DFT results

DFT (r2SCAN) run on Co4Ge3As [#2] finished: unit cell volume (Z = 2) = 208.5 Å³, volume per atom = 13.03 Å³